We ran r2SCAN with HSE06 band edges on Cr on Ga's site in Y4Ga2O9 [P21/c] (site 4e at 0.45 0.17 0.12, in the growth that favours it most) and found that its ΔHf (EF = E_VBM + Eg/2) is 0.54 eV.
When tellurium-site nitrogen (N_{Te}) in rhombohedral GeTe (in the growth that favours it most) is calculated with r2SCAN+rVV10 with HSE06 band edges, the formation energy in the 0 charge state with the Fermi level at the valence band maximum is 2.38 eV and the formation energy in the -1 charge state with the Fermi level at the valence band maximum is 2.38 eV.